DFT results

compound, space group, functional, largest instantaneous local moment along one axis by DMFT [μB], paramagnet's largest lasting local moment along one axis by DMFT [μB], gap of the paramagnet by DMFT [eV]
TlBa2Cr2F11, I4/mmm, "r2SCAN+DMFT at 600 K, paramagnetic", 3.00, 2.92, 4.72